First-principles data

1. Au2 Mg3 Pd2 [C2/m, monoclinic]: DFT-r2SCAN (remark: metallic, and in good metals electrons carry most of the heat) bulk over shear modulus 3.00, longitudinal sound speed 3.96 km/s, transverse sound speed 1.90 km/s, mean sound speed 2.14 km/s, Debye temperature 250 K, minimum lattice thermal conductivity 0.67 W/(m K)
2. Fd-3m Si(111) on Fm-3m Mg2Si(111): r²SCAN+rVV10 with HSE06 band edges valence offset (film less substrate) -0.111 eV, conduction offset (film less substrate) 0.467 eV; vs experiment: Mg2Si on Si: Schottky barrier for electrons = 0.52 eV (heavily doped n-type, annealed 300 C, contact resistivity versus doping)
3. Fe2GaSi [P4/mmm]: DFT-r2SCAN wavelength (dip in reflectance) 460 nm, reflectance (dip in reflectance) 41 %
4. Cu3 P2 Y1 [C2/m, monoclinic], (001) surface, thickness t = 6.3 Å: DFT-PBEsol surface energy 1.06 J/m2
5. SnTe3 [P4/nmm], (100) surface, 8.8 Å film: DFT-r2SCAN (remark: doubtful) density of states within about 0.2 eV of the Fermi level 0.422 states/eV per atom
6. Sc3TaAl8 [R3m]: DFT-r2SCAN states at the Fermi level per eV per atom of its element (Sc 3d) 0.72, states at the Fermi level per eV per atom of its element (Ta 5d) 0.84, states at the Fermi level per eV per atom of its element (Al 3p) 0.11
7. Ca2 Cd2 O12 Si3 Zr1 [I4_1/acd, tetragonal]: r²SCAN+U, scaled to measurement energy of Mn²⁺'s emission from r2SCAN+U 1.66 eV
8. NaP15 [P-1], (1-11) surface, ending in 3 P over 3 P and 3 P, from the bulk band edges: DFT-HSE06 surface electron affinity 3.78 eV